The 119Sn Mössbauer effect in Ca4SnSb (space group P4/mmm, No. 123) was studied in DFT-r2SCAN, where its isomer shift against CaSnO3 or SnO2 (Sn) equals 1.74 mm/s, its quadrupole splitting (Sn) equals -0.14 mm/s, its field gradient Vzz (Sn) equals 1.72 ×10²¹ V/m² and its field gradient's asymmetry (Sn) equals 0.00. Within DFT-r2SCAN, the 119Sn Mössbauer effect in Ni2TaSn (space group P63/mmc, No. 194) is found to have an isomer shift against CaSnO3 or SnO2 (Sn) of 1.29 mm/s, a quadrupole splitting (Sn) of -1.04 mm/s, a field gradient Vzz (Sn) of 12.6 ×10²¹ V/m² and a field gradient's asymmetry (Sn) of 0.00.